TaPbSe₂ (#187)
functional: DFT-PBEsol
density of electronic states g(E) within roughly 0.4 eV on either side of the Fermi level: 0.410 states/eV per atom
largest normal-mode wavenumber at the simulation cell's Brillouin-zone center: 278.7 cm⁻¹